When RuNiSi [P4/nmm] (on the lattice of PtNiSi) is calculated with PET-OMat-S (machine-learned potential), the stiffness matrix element C11 is 171.4 GPa, the stiffness matrix element C12 is 220.2 GPa, the stiffness matrix element C13 is 153.8 GPa, the stiffness matrix element C33 is 296.8 GPa and the stiffness matrix element C44 is 65.78 GPa.